DFT (PBEsol) predicts that GePb<sub>4</sub>Se<sub>2</sub>Te<sub>3</sub> [No. 160] (remark: doubtful) has an in-plane (⊥ c) lattice thermal conductivity at 300 K of 0.993 W/m·K.